Calculated properties

formula & symmetry & functional & result \\
\hline
CsCl-type CsBr & Pm-3m & TPSS & volume of the unit cell 84.18 Å³; number of atoms in the cell 2; volume per atom 42.09 Å³ \\
CaLuSe$_2$ & R$\bar{3}$m, #166 & BEEF-vdW & volume of the unit cell (hexagonal axes) 294.8 Å³; number of formula units Z 3 \\
BaSrPd$_2$P$_2$ & P$\bar{3}$m1, #164 & PET-OMat-S (machine-learned potential) & volume of the unit cell 141.8 Å³; number of atoms in the cell 6 \\
B2 TiNi & Pm-3m & B3LYP & volume of the unit cell (2 atoms) 28.26 Å³ \\
Mg$_4$SnO$_5$ & I4/m, #87 & r2SCAN+rVV10 & volume of the unit cell 1049 Å³; number of formula units Z 8 \\
ordered CaSe$_{0.8}$Te$_{0.2}$ & Immm, #71 & r²SCAN & volume of the unit cell 548.0 Å³; number of atoms in the cell 20; volume per atom 27.40 Å³ \\
manganese(III) arsenate & C2/c, #15 & r²SCAN & volume of the unit cell 282.7 Å³; number of atoms in the cell 24 \\
Hf$_2$TiN$_3$ & I4/mmm, #139 & GGA-PBE & volume of the unit cell (Z = 2) 134.2 Å³ \\
Ti$_6$N$_5$ & C2/m, #12 & GGA-PBEsol & volume of the unit cell (22 atoms) 222.6 Å³; volume per atom 10.12 Å³ \\
BiSbTe2S & R3m & r2SCAN+rVV10 & volume of the unit cell (hexagonal axes, 15 atoms) 464.1 Å³ \\
Co$_2$NiPtCu$_6$ & Pm, #6 & r²SCAN & volume of the unit cell 117.5 Å³; number of formula units Z 1 \\
InBSbAs & R3m, #160 & revPBE & volume of the unit cell (hexagonal axes, Z = 3) 267.6 Å³ \\
Li2Sb & P-62c & r²SCAN & volume of the unit cell 357.5 Å³; number of formula units Z 6 \\
Sr$_{12}$Sn$_4$N$_3$ & P4/mmm, #123 & r²SCAN & volume of the unit cell (19 atoms) 582.4 Å³ \\
CaYPd$_4$Al$_2$ & P$\bar{6}$m2, #187 & r2SCAN+D3(BJ) & volume of the unit cell (8 atoms) 149.1 Å³ \\
SnGe$_5$Si$_2$ & I$\bar{4}$, #82 & HSE & volume of the unit cell 374.1 Å³; number of formula units Z 2; volume per atom 23.38 Å³ \\
Sr$_3$Cu$_2$In$_4$ & C2/m, #12 & r²SCAN & volume of the unit cell (18 atoms) 490.3 Å³ \\
dithallium sulfide & R$\bar{3}$m, #166 & r2SCAN+rVV10 & volume of the unit cell (hexagonal axes) 269.6 Å³; number of formula units Z 3 \\
NiZnGe & Pnma & r²SCAN & volume of the unit cell 170.9 Å³; number of atoms in the cell 12; volume per atom 14.24 Å³ \\
CsInPu$_2$Cl$_8$ & P2/m, #10 & r2SCAN+rVV10 & volume of the unit cell 405.7 Å³; number of formula units Z 1 \\
Sr$_2$SiS$_4$ & I$\bar{4}$2d, #122 & GGA-PBE & volume of the unit cell (28 atoms) 833.3 Å³ \\
VMn$_3$Pd$_{12}$ & P4/mmm, #123 & r²SCAN & volume of the unit cell (Z = 1) 236.0 Å³ \\
WNi$_2$Ir$_2$ & C2/m, #12 & r²SCAN & volume of the unit cell (Z = 2) 130.9 Å³ \\
MnFe$_2$As & Fm$\bar{3}$m, #225 & GGA-PBE & volume of the unit cell 185.0 Å³; number of atoms in the cell 16 \\
Ba2SrCaCd & P4/mmm & PET-OMat-S (machine-learned potential) & volume of the unit cell 274.9 Å³; number of formula units Z 1 \\
MgCd$_2$Hg$_2$Se$_5$ & I$\bar{4}$m2, #119 & MACE-MPA-0 (machine-learned potential) & volume of the unit cell 600.0 Å³; number of atoms in the cell 20 \\
Rb$_2$K$_3$AgO$_2$Te & Pmm2, #25 & GGA-PBEsol & volume of the unit cell 277.5 Å³; number of formula units Z 1 \\
TaMnIrNi & Pmmm, #47 & PET-OMat-S (machine-learned potential) & volume of the unit cell 55.06 Å³; number of atoms in the cell 4 \\
La$_2$Ti$_3$O$_7$Se$_2$ & Cmc2$_1$, #36 & HSE & volume of the unit cell (Z = 4) 947.5 Å³ \\
Co$_2$Cu$_2$Si & Ccc2, #37 & GGA-PBE & volume of the unit cell 241.6 Å³; number of formula units Z 4 \\
Y$_2$Pb & P4/nmm, #129 & PET-MAD-S 1.6 (machine-learned potential) & volume of the unit cell 178.7 Å³; number of atoms in the cell 6 \\
PaZrN$_3$ & C2/m, #12 & r²SCAN & volume of the unit cell 263.0 Å³; number of formula units Z 4 \\